Calculations on tetragonal Cu₂S(100)/orthorhombic MoO₃(100) with r2SCAN+rVV10 yield a work of separation of 0.47 J/m², a shortest distance across of 1.92 Å and an interface dipole of -1.45 eV.